Computed values

DFT-r2SCAN predicts that CaTi2Ir3 (P4/mmm) has a CIE 1976 lightness of 77, a CIELAB a* of 1, a CIELAB b* of 4 and a CIELAB chroma of 4.
DFT-r2SCAN gives Rh$_2$Mg$_5$La (Immm) a principal EFG component V$_{zz}$ at the La site of 9.42 ×10²¹ V/m², a η$_Q$(La) of 0.28, an absolute value of eQV_zz/h at the lanthanum nucleus of 46.9 MHz, a highest ν$_{NQR}$(La) of 9.97 MHz, a principal EFG component V$_{zz}$ at the Rh site of -4.72 ×10²¹ V/m² and a η$_Q$(Rh) of 0.33.
DFT-r2SCAN gives La2Pt2Ag3 (C2/m) an interband ε$_2$ at 3 eV of 11 and an interband ε$_2$ at 5 eV of 8.0.
GFN1-xTB (tight binding) predicts that TiNbSe4 (P2/m) (+1% biaxial strain in the (001) plane) (remark: doubtful: it relaxed to a cell whose proportions differ from the given one's by over 8%) has a lowest q = 0 optical phonon frequency ν$_{opt}$ (minus sign if imaginary) of 57.54 cm⁻¹.
DFT-r2SCAN gives RuTi$_5$ (P6$_3$/mmc) a formation energy of -0.17 eV per atom.
DFT-r2SCAN predicts that YbCl2 (Pbca) has an average Yb vibrational frequency ω$_{av}$ of 79 cm⁻¹ and an average Cl vibrational frequency ω$_{av}$ of 163 cm⁻¹.
DFT-r2SCAN gives Al$_7$Cu$_4$Y$_3$ (C2/m) a plasma frequency ω$_p$ of 3.45 eV, a square root of the mean-square Fermi velocity of 4.75 ×10⁵ m/s, an interconnect figure of merit ρλ of 20.7 ×10⁻¹⁶ Ω m², a minimum plasma frequency of 3.13 eV, a largest principal value of ω$_p$ of 3.98 eV and a ρλ along the most favorable axis of 16.2 ×10⁻¹⁶ Ω m².
r2SCAN+U gives NiAgBaF$_6$ (C2) a magnetization M of 0.00 Bohr magnetons per atom.
DFT-r2SCAN gives SnZn$_2$Ca$_3$ (Cmmm) an absorption cross section per particle volume (C$_{abs}$/V) for a small sphere immersed in water, 400 to 700 nm of 27 μm²/μm³ and an absorption cross section per particle volume (C$_{abs}$/V) for a small sphere immersed in water, 700 to 1350 nm of 6.9 μm²/μm³.
DFT (LDA) predicts that the (10-10) surface of Sc3O (R-3c) (6.4 Å film) (remark: doubtful: it includes the strain energy of another functional's geometry) has a specific surface energy of 1.46 J/m2.
DFT-r2SCAN gives TiIn$_2$MgO$_6$ (R3) (absolute temperature 300 K) a third-order force as a percentage of the second-order force for classical thermal displacements of 15, a 100 × τ$_{4ph}$⁻¹/τ$_{total}$⁻¹ for heat-carrying modes of 5 and a coherence contribution to lattice thermal conductivity in percent of 4.
DFT-r2SCAN predicts that GaAu$_6$Cr (Fmmm) has a principal EFG component V$_{zz}$ at the Cr site of -1.14 ×10²¹ V/m², a η$_Q$(Cr) of 0.78, an absolute value of eQV_zz/h at the chromium nucleus of 4.13 MHz, a highest ν$_{NQR}$(Cr) of 2.26 MHz, a principal EFG component V$_{zz}$ at the Ga site of -1.83 ×10²¹ V/m² and a η$_Q$(Ga) of 0.99.